Simulation summary

[HSE06 with spin-orbit coupling where it matters, at 300 K] ZnSiAs2 [I212121, no. 24], carriers: holes: hole density-of-states effective mass (HSE06) = 0.38 m_0